Within r²SCAN+rVV10, tetragonal BaCuSi (barium copper silicide) in P4/nmm is found to have an E above hull of 66 meV per atom, an atomization energy per atom of 4.04 eV/atom, a Fermi-level density of states of 0.48 per eV per atom, a γ<sub>band</sub> of 3.39 mJ/(mol K²) and a mass density of 4.55 g/cm3.
orthorhombic Zr-Ti-Ir compound ZrTi<sub>5</sub>Ir<sub>6</sub> in Immm was studied in DFT (r2SCAN), where its E above hull equals 24 meV per atom, its atomization energy per atom equals 6.93 eV/atom, its Fermi-level density of states equals 0.65 per eV per atom, its γ<sub>band</sub> equals 18.4 mJ/(mol K²), its mass density equals 13.43 g/cm3 and its formation enthalpy with spin-orbit coupling equals -0.940 eV/atom.
hexagonal Hf-Ti-Zn compound HfTiZn<sub>6</sub> in P-6m2 was studied in DFT (r2SCAN), where its E above hull equals 28 meV per atom, its atomization energy per atom equals 2.70 eV/atom, its Fermi-level density of states equals 0.51 per eV per atom, its γ<sub>band</sub> equals 9.60 mJ/(mol K²), its mass density equals 8.51 g/cm3 and its formation enthalpy with spin-orbit coupling equals -0.215 eV/atom.
Within DFT (r2SCAN), V6CoIr5 in C2/m is found to have an E above hull of 49 meV per atom, an atomization energy per atom of 6.20 eV/atom, a Fermi-level density of states of 0.52 per eV per atom, a γ<sub>band</sub> of 14.6 mJ/(mol K²), a mass density of 13.63 g/cm3 and a formation enthalpy with spin-orbit coupling of -0.498 eV/atom.
tetragonal Zr-Nb-Bi compound ZrNbBi in I4/mmm was studied in DFT (r2SCAN), where its E above hull equals 44 meV per atom, its atomization energy per atom equals 5.08 eV/atom, its Fermi-level density of states equals 0.52 per eV per atom, its γ<sub>band</sub> equals 3.69 mJ/(mol K²), its mass density equals 9.68 g/cm3 and its formation enthalpy with spin-orbit coupling equals -0.238 eV/atom.
Within DFT (r2SCAN), Y2Pt4GeSi3 in P-4m2 is found to have an E above hull of 8 meV per atom, an atomization energy per atom of 5.99 eV/atom, a Fermi-level density of states of 0.43 per eV per atom, a γ<sub>band</sub> of 10.2 mJ/(mol K²), a mass density of 10.6 g/cm3 and a formation enthalpy with spin-orbit coupling of -1.092 eV/atom.
tetragonal Sc<sub>2</sub>MoFe<sub>5</sub>B<sub>2</sub> (scandium molybdenum iron boride) in P4/mbm was studied in DFT (r2SCAN), where its E above hull equals 206 meV per atom, its atomization energy per atom equals 5.07 eV/atom, its Fermi-level density of states equals 0.75 per eV per atom, its γ<sub>band</sub> equals 17.6 mJ/(mol K²) and its mass density equals 6.58 g/cm3.
Within DFT (r2SCAN), tetragonal Hf-Ta-Pt compound Hf<sub>2</sub>TaPt<sub>9</sub> in P4/mmm is found to have an E above hull of 76 meV per atom, an atomization energy per atom of 6.93 eV/atom, a Fermi-level density of states of 0.54 per eV per atom, a γ<sub>band</sub> of 15.4 mJ/(mol K²), a mass density of 19.91 g/cm3 and a formation enthalpy with spin-orbit coupling of -0.927 eV/atom.
Within DFT (r2SCAN), BaPdCuGa in R3m is found to have an E above hull of 48 meV per atom, an atomization energy per atom of 3.70 eV/atom, a Fermi-level density of states of 0.63 per eV per atom, a γ<sub>band</sub> of 5.92 mJ/(mol K²) and a mass density of 6.70 g/cm3.
cubic Y-Mg-Au-Ga compound YMgAuGa in F-43m was studied in DFT (r2SCAN), where its E above hull equals 71 meV per atom, its atomization energy per atom equals 3.69 eV/atom, its Fermi-level density of states equals 0.29 per eV per atom, its γ<sub>band</sub> equals 2.72 mJ/(mol K²), its mass density equals 7.75 g/cm3 and its formation enthalpy with spin-orbit coupling equals -0.679 eV/atom.
Within r²SCAN+rVV10, trigonal ThReBr (thorium rhenium bromide) in P-3m1 is found to have an E above hull of 0.0 meV per atom, an atomization energy per atom of 6.20 eV/atom, a Fermi-level density of states of 0.51 per eV per atom, a γ<sub>band</sub> of 3.60 mJ/(mol K²), a mass density of 9.77 g/cm3 and a formation enthalpy with spin-orbit coupling of -0.906 eV/atom.
Within DFT (r2SCAN), triclinic Zr-Ru compound Zr<sub>13</sub>Ru<sub>2</sub> in P-1 is found to have an E above hull of 91 meV per atom, an atomization energy per atom of 5.87 eV/atom, a Fermi-level density of states of 1.01 per eV per atom, a γ<sub>band</sub> of 35.9 mJ/(mol K²) and a mass density of 6.95 g/cm3.
Within DFT (r2SCAN), Sc3AuSi3 in C2/m is found to have an E above hull of 28 meV per atom, an atomization energy per atom of 5.03 eV/atom, a Fermi-level density of states of 0.45 per eV per atom, a γ<sub>band</sub> of 7.49 mJ/(mol K²), a mass density of 5.51 g/cm3 and a formation enthalpy with spin-orbit coupling of -0.828 eV/atom.
Zr3RhGa3Ge2 in P-62m was studied in DFT (r2SCAN), where its E above hull equals 101 meV per atom, its atomization energy per atom equals 4.99 eV/atom, its Fermi-level density of states equals 0.58 per eV per atom, its γ<sub>band</sub> equals 12.24 mJ/(mol K²) and its mass density equals 7.83 g/cm3.
ZrRh3Ge2 in P63/mmc was studied in DFT (r2SCAN), where its E above hull equals 0.0 meV per atom, its atomization energy per atom equals 5.77 eV/atom, its Fermi-level density of states equals 0.29 per eV per atom, its γ<sub>band</sub> equals 4.14 mJ/(mol K²) and its mass density equals 9.87 g/cm3.
rhombohedral Na<sub>3</sub>Mn<sub>3</sub>FeS<sub>8</sub> (sodium manganese iron sulfide) in R-3m was studied in DFT (r2SCAN), where its E above hull equals 57 meV per atom, its atomization energy per atom equals 3.71 eV/atom, its Fermi-level density of states equals 0.46 per eV per atom, its γ<sub>band</sub> equals 16.4 mJ/(mol K²) and its mass density equals 3.17 g/cm3.
MgAu5 in C2/m was studied in DFT (r2SCAN), where its E above hull equals 11 meV per atom, its atomization energy per atom equals 3.41 eV/atom, its Fermi-level density of states equals 0.28 per eV per atom, its γ<sub>band</sub> equals 4.02 mJ/(mol K²), its mass density equals 16.07 g/cm3 and its formation enthalpy with spin-orbit coupling equals -0.272 eV/atom.
Within DFT (r2SCAN), tetragonal MgAlSi (magnesium aluminum silicide) in P4/nmm is found to have an E above hull of 104 meV per atom, an atomization energy per atom of 3.32 eV/atom, a Fermi-level density of states of 0.35 per eV per atom, a γ<sub>band</sub> of 2.46 mJ/(mol K²) and a mass density of 2.46 g/cm3.
cubic Ta<sub>3</sub>Cu<sub>3</sub>N (tantalum copper nitride) in Fd-3m was studied in DFT (r2SCAN), where its E above hull equals 54 meV per atom, its atomization energy per atom equals 6.18 eV/atom, its Fermi-level density of states equals 0.55 per eV per atom, its γ<sub>band</sub> equals 9.10 mJ/(mol K²), its mass density equals 13.4 g/cm3 and its formation enthalpy with spin-orbit coupling equals -0.421 eV/atom.
Within DFT (r2SCAN), rhombohedral Ca-Zn-In compound Ca<sub>2</sub>Zn<sub>15</sub>In<sub>2</sub> in R-3m is found to have an E above hull of 56 meV per atom, an atomization energy per atom of 1.82 eV/atom, a Fermi-level density of states of 0.24 per eV per atom, a γ<sub>band</sub> of 11.0 mJ/(mol K²) and a mass density of 6.72 g/cm3.
Within DFT (r2SCAN), tetragonal LaPtAl<sub>2</sub>Si (lanthanum platinum aluminum silicide) in I4mm is found to have an E above hull of 0.0 meV per atom, an atomization energy per atom of 5.33 eV/atom, a Fermi-level density of states of 0.25 per eV per atom, a γ<sub>band</sub> of 3.00 mJ/(mol K²), a mass density of 7.08 g/cm3 and a formation enthalpy with spin-orbit coupling of -1.032 eV/atom.
orthorhombic Sc-Hf-Ni compound Sc<sub>2</sub>HfNi<sub>3</sub> in Cmmm was studied in DFT (r2SCAN), where its E above hull equals 21 meV per atom, its atomization energy per atom equals 5.19 eV/atom, its Fermi-level density of states equals 0.73 per eV per atom, its γ<sub>band</sub> equals 10.32 mJ/(mol K²), its mass density equals 7.80 g/cm3 and its formation enthalpy with spin-orbit coupling equals -0.460 eV/atom.
orthorhombic La-Zr-Ti-Ir compound La<sub>2</sub>ZrTiIr<sub>2</sub> in Ibam was studied in DFT (r2SCAN), where its E above hull equals 22 meV per atom, its atomization energy per atom equals 6.15 eV/atom, its Fermi-level density of states equals 1.04 per eV per atom, its γ<sub>band</sub> equals 14.70 mJ/(mol K²), its mass density equals 9.37 g/cm3 and its formation enthalpy with spin-orbit coupling equals -0.737 eV/atom.
Within r²SCAN+rVV10, orthorhombic Ba-Pd-Bi compound Ba<sub>3</sub>Pd<sub>4</sub>Bi<sub>4</sub> in Pmmm is found to have an E above hull of 32 meV per atom, an atomization energy per atom of 3.90 eV/atom, a Fermi-level density of states of 0.29 per eV per atom, a γ<sub>band</sub> of 7.5 mJ/(mol K²), a mass density of 8.75 g/cm3 and a formation enthalpy with spin-orbit coupling of -0.728 eV/atom.